Compound  Symmetry  Method  Result
RbHg<sub>2</sub>S<sub>2</sub>Br  #11  r²SCAN+rVV10  VBM-referenced center of mass of the occupied Br 4p partial DOS -0.99 eV
In<sub>4</sub>CrCl<sub>6</sub>  #128  r²SCAN+U+rVV10  VBM-referenced center of mass of the occupied Cl 3p partial DOS -3.79 eV
CsCaPuBr<sub>6</sub>  #163  r²SCAN+U  VBM-referenced center of mass of the occupied Br 4p partial DOS -1.95 eV
KZnNpSe<sub>3</sub>  #63  r²SCAN+rVV10  VBM-referenced center of mass of the occupied Np 5f partial DOS -0.83 eV; 4p orbital population per Se atom (occupied states) 4.8; VBM-referenced center of mass of the occupied Se 4p partial DOS -3.27 eV
CsSbSe2  P21/c  r²SCAN+rVV10  VBM-referenced center of mass of the occupied Se 4p partial DOS -1.85 eV
RbMgSbSe3  P21/m  r²SCAN+rVV10  VBM-referenced center of mass of the occupied Se 4p partial DOS -1.92 eV
Rb2PuI4Br2  C2/m  r²SCAN+U  VBM-referenced center of mass of the occupied I 5p partial DOS -1.16 eV; 4p orbital population per Br atom (occupied states) 5.4; VBM-referenced center of mass of the occupied Br 4p partial DOS -1.78 eV
monoclinic Ag3UI2Br6  C2/m, monoclinic  r²SCAN+U  VBM-referenced center of mass of the occupied I 5p partial DOS -1.71 eV; 4p orbital population per Br atom (occupied states) 5.2; VBM-referenced center of mass of the occupied Br 4p partial DOS -2.71 eV
Ba<sub>3</sub>InBi<sub>3</sub>  #176  r²SCAN+rVV10  VBM-referenced center of mass of the occupied Bi 6s partial DOS -9.90 eV; 6p orbital population per Bi atom (occupied states) 4.5; VBM-referenced center of mass of the occupied Bi 6p partial DOS -1.15 eV
TlTi<sub>2</sub>Cl<sub>6</sub>  #12  r²SCAN+U+rVV10  VBM-referenced center of mass of the occupied Cl 3p partial DOS -4.20 eV
La<sub>2</sub>CuGaS<sub>5</sub>  #36  r²SCAN  VBM-referenced center of mass of the occupied Ga 4s partial DOS -7.92 eV; 4p orbital population per Ga atom (occupied states) 1.7; 3p orbital population per S atom (occupied states) 4.7; VBM-referenced center of mass of the occupied S 3p partial DOS -2.81 eV
PdSnI<sub>4</sub>  #15  r²SCAN+rVV10  VBM-referenced center of mass of the occupied I 5p partial DOS -2.18 eV